Calculated properties

[diffusion Monte Carlo on cohesion (with LDA's fixed nodes)] RbCO2F (P21/c): diffusion Monte Carlo cohesive energy = 4.89 eV per atom